Calculated properties

ordered Mg1.5Zn0.5IrSi in P3m1
functional: HISS+SOC
atomic volume: 15.8 Å^3/atom

chalcopyrite MgSiN2 in I-42d, at 20 GPa
functional: DFT (PBEsol)
atomic volume: 9.6 Å^3/atom